Calculated properties

With r²SCAN, we obtain for Ti3Ta2Nb2 (space group C2/m, No. 12) a wavelength of the reflectance dip of 540 nm and a reflectance at the local minimum of the reflection spectrum of 46 %.
Calculations on BaPdIn3 (space group I4mm, No. 107) with r²SCAN yield a wavelength of the reflectance dip of 440 nm and a reflectance at the local minimum of the reflection spectrum of 45 %.
Calculations on CeRh (space group Cmcm, No. 63) with r²SCAN yield a wavelength of the reflectance dip of 670 nm and a reflectance at the local minimum of the reflection spectrum of 52 %.
With r²SCAN, we obtain for NbFe4Au (space group F-43m, No. 216) a wavelength of the reflectance dip of 460 nm and a reflectance at the local minimum of the reflection spectrum of 50 %.
With r²SCAN, we obtain for SrLaNi2Sb2 (space group P-3m1) a wavelength of the reflectance dip of 410 nm and a reflectance at the local minimum of the reflection spectrum of 29 %.
With r²SCAN, we obtain for YCu2Al (space group Fm-3m, No. 225) a wavelength of the reflectance dip of 560 nm and a reflectance at the local minimum of the reflection spectrum of 44 %.
Calculations on Ba2ScRhO6 (space group Fm-3m, No. 225) with r²SCAN yield a wavelength of the reflectance dip of 530 nm and a reflectance at the local minimum of the reflection spectrum of 7 %.
With r²SCAN, we obtain for Mg2NiRuAs2 (space group Ibam, No. 72) a wavelength of the reflectance dip of 570 nm and a reflectance at the local minimum of the reflection spectrum of 32 %.
With r²SCAN, we obtain for Sc2Cu3Si (space group P63/mmc) a wavelength of the reflectance dip of 520 nm and a reflectance at the local minimum of the reflection spectrum of 45 %.
With r²SCAN, we obtain for Fe3Rh (space group Immm, No. 71) a wavelength of the reflectance dip of 420 nm and a reflectance at the local minimum of the reflection spectrum of 52 %.
Calculations on fluorite-type nickel disilicide with r²SCAN yield a wavelength of the reflectance dip of 730 nm and a reflectance at the local minimum of the reflection spectrum of 33 %.
Calculations on MgNbIr2 (space group I4/mmm, No. 139) with r²SCAN yield a wavelength of the reflectance dip of 640 nm and a reflectance at the local minimum of the reflection spectrum of 51 %.